Calculated properties

compound & space group & theory & result \\
\hline
SrBr$_2$ & Pnma, No. 62 & PET-OMAD-S+D3(BJ) (machine-learned potential) & unit cell volume (Z = 4) 381.9 Å³ \\
CoCu2Al4 & C2/m & r2SCAN meta-GGA & unit cell volume 185.0 Å³; number of formula units Z 2 \\
EuAgSb & P6$_3$/mmc, No. 194 & r²SCAN+rVV10 & unit cell volume 158.2 Å³; number of formula units Z 2; volume per atom 26.36 Å³ \\
VWC$_2$ & Pmm2, No. 25 & DFT (PBEsol) & unit cell volume 38.83 Å³; number of formula units Z 1 \\
InBNAs & P$\bar{6}$m2, No. 187 & PBE+D3(BJ) & unit cell volume 72.65 Å³; number of formula units Z 1; volume per atom 18.16 Å³ \\
Ti3Hf2C2N3 & Imm2 & MACE-MPA-0 (machine-learned potential) & unit cell volume (Z = 2) 214.8 Å³ \\
Pb$_3$Si$_3$N$_8$ & R3, No. 146 & PET-OMat-S (machine-learned potential) & unit cell volume (hexagonal axes, 42 atoms) 556.3 Å³ \\
ordered In$_{0.2}$Al$_{0.8}$Sb & I$\bar{4}$, No. 82 & HSE06 hybrid DFT & unit cell volume (20 atoms) 607.2 Å³ \\